First-principles data

DFT (PBEsol) predicts that Ba2Rh (P-3m1, No. 164) has an enthalpy of formation of -0.08 eV atom⁻¹.
hybrid DFT (HSE06) gives C10H5BrF6O3S (P-1, No. 2) a calculated E_g (direct) of 4.03 eV and a calculated E_g^SOC of 3.93 eV.
DFT (r2SCAN) gives Ba4SrAu4 (C2/m, No. 12) a modulus of rigidity of 10.3 GPa, a modulus of elasticity in tension of 26.9 GPa, a Poisson ratio of 0.31, a crystal density of 6.58 g cm⁻³, a bulk modulus of 23.2 GPa and a universal anisotropy of 0.84.
DFT (r2SCAN) predicts that TaVW2 (Imm2, No. 44) has an electron-phonon resistivity at 300 K of 10.4 μΩ-cm.
rVV10 predicts that In2PbCl2Br2 (C2/m) (-2.4% biaxial strain in the (001) plane) has a hole eff. mass (directional harmonic avg.) of 0.716 m_e, a strain energy of 1.694 meV atom⁻¹ and an average in-plane normal stress (+ tensile, − compressive) of -0.333 GPa.
DFT (PBEsol) predicts that FeCuSb2Te2 (Pmc21) (remark: not the ground state) has an E_mix (ref. CuSbTe and FeSbTe, both Pnma) of 0.753 meV atom⁻¹, a ν_H of 0.353, a polycrystalline longitudinal sound velocity of 3.337 km/s, a transverse sound velocity v_t of the polycrystalline aggregate of 1.591 km/s and a Θ_D (elastic) of 176.2 K.
r2SCAN+rVV10 predicts that Ca(001) on LiF(001) (rock salt structure) (remark: this method failed a lab check: a work of adhesion's change between two substrates) has an interfacial cleavage energy of 0.15 J/m2, an interfacial work of adhesion (bounded above by 2γ of the metal) of 0.15 J/m2 and a contact angle θ of 136 degrees.
hybrid DFT (HSE06) predicts that Cs4HCl2F (P2/m, No. 10) has a calculated E_g (direct) of 4.53 eV and a calculated E_g^SOC of 4.45 eV.
DFT (r2SCAN) predicts that LaMg3Al2 (Immm, No. 71) has a mean net atomic charge of La from Bader analysis of 1.14 e and a mean net atomic charge of Mg from Bader analysis of 1.29 e.
DFT (r2SCAN) gives the (10-10) face of ordered Hf0.75Zr0.25N (P6_3/mmc, No. 194) (terminated by Zr (out of Hf2ZrN2) over 2 N (out of Hf2N4), 2 Hf (out of Hf2ZrN2), ZrN2 (out of Hf2ZrN2), Hf2N2 (out of Hf2N4), Hf2N2 (out of Hf2ZrN2) and Hf2ZrN2) an outward displacement of the outermost Zr atoms relative to the slab centre of -0.34 angstrom.
DFT (r2SCAN) gives NaSr2IrO6 (P2_1/c, No. 14) a modulus of rigidity of 41 GPa and a modulus of elasticity in tension of 107 GPa.
r2SCAN+rVV10 with HSE06 band edges gives CaFe2O4-type SrIn2O4(100) with a hexagonal K3P(0001) overlayer a valence band offset of K3P with respect to SrIn2O4 of 2.14 eV and a conduction band offset of K3P with respect to SrIn2O4 of -0.47 eV.
rVV10 predicts that AcF2I (P-3m1, No. 164) (-0.8% strain applied along the [1-100] axis) has a frequency of the lowest Γ-point optical mode (negative values denote imaginary frequencies) of 34.51 cm-1.
HSE06 with spin–orbit coupling gives valence-band holes in Sr3ZnO4 (Cmmm, No. 65) a (PF/τ)_max (300 K) of 28 ×10¹⁰ W/(m K² s), a (PF/τ)_max (600 K) of 55 ×10¹⁰ W/(m K² s) and a (PF/τ)_max (900 K) of 66 ×10¹⁰ W/(m K² s).
HISS+SOC predicts that RbMgAuSe2 (Cmme, No. 67) (using the RbMgAuTe2 cell parameters) has a calculated energy gap of 2.97 eV.
DFT (r2SCAN) gives Sc9Ga3O2 (P-3m1, No. 164) a modulus of rigidity of 58.6 GPa, a modulus of elasticity in tension of 146 GPa, a Poisson ratio of 0.24, a crystal density of 4.31 g cm⁻³, a bulk modulus of 94.1 GPa and a universal anisotropy of 0.18.